{"compound": "chromium(110)/disilicon dinitride oxide (110) interface", "method": "r2SCAN+rVV10", "shortest interatomic distance across the interface [Å]": 1.98, "interface dipole [eV]": -0.29}
{"compound": "beryllium(0001)/tin monoxide (001) interface", "method": "r2SCAN+rVV10", "shortest interatomic distance across the interface [Å]": 2.50, "interface dipole [eV]": 1.60}
{"compound": "Ti2InN(10-10)/zirconium silicate (110) interface", "method": "r2SCAN+rVV10", "shortest interatomic distance across the interface [Å]": 1.99, "interface dipole [eV]": -0.17}
{"compound": "silicon carbide (100) [F-43m]/Sr3Ti2O7(001) interface", "method": "r2SCAN+rVV10", "shortest interatomic distance across the interface [Å]": 1.24}
{"compound": "scandium monosulfide (100)/BaAu2P4(111) interface", "method": "r2SCAN+rVV10", "shortest interatomic distance across the interface [Å]": 2.61, "interface dipole [eV]": -1.12}
{"compound": "Y2BiO2(101)/aluminum nitride (11-20) interface", "method": "r2SCAN+rVV10", "shortest interatomic distance across the interface [Å]": 1.76, "interface dipole [eV]": -1.58}
{"compound": "titanium disilicide (010) [Cmcm]/Ca4Sb2O(001) interface", "method": "r2SCAN+rVV10", "shortest interatomic distance across the interface [Å]": 2.89, "interface dipole [eV]": 0.92}
{"compound": "erbium antimonide (100)/strontium polonide (100) interface", "method": "r2SCAN+rVV10", "shortest interatomic distance across the interface [Å]": 3.38, "interface dipole [eV]": 0.41}
{"compound": "titanium nitride (100)/zinc pyrovanadate (110) interface, fit 2", "method": "r2SCAN+rVV10", "shortest interatomic distance across the interface [Å]": 1.92, "interface dipole [eV]": -2.62}
{"compound": "LaPd3(110)/lanthanum oxytelluride (103) interface", "method": "r2SCAN+rVV10", "shortest interatomic distance across the interface [Å]": 2.13, "interface dipole [eV]": 1.20}
{"compound": "titanium nitride (100)/barium stannate (100) interface", "method": "r2SCAN+rVV10", "shortest interatomic distance across the interface [Å]": 2.15, "interface dipole [eV]": -0.377}
{"compound": "sodium chloride (100)/strontium bismuth tantalate (100) interface", "method": "r2SCAN+rVV10", "shortest interatomic distance across the interface [Å]": 2.28, "interface dipole [eV]": -1.37}
{"compound": "Pm-3n Nb3Pt(100) on I-43d Sc4C3(100)", "method": "r2SCAN+rVV10", "shortest interatomic distance across the interface [Å]": 2.11}
{"compound": "cobalt aluminide (100)/germanium(100) interface, fit 3", "method": "r2SCAN+rVV10", "shortest interatomic distance across the interface [Å]": 2.35, "interface dipole [eV]": -0.136}
{"compound": "Fm-3m MgO(100) on P4/nmm AgLaOS(001), fit 2", "method": "r2SCAN+rVV10", "shortest interatomic distance across the interface [Å]": 2.38, "interface dipole [eV]": -1.06}
{"compound": "vanadium dihydride (111)/aluminum nitride (10-10) interface", "method": "r2SCAN+rVV10", "shortest interatomic distance across the interface [Å]": 2.02, "interface dipole [eV]": 0.52}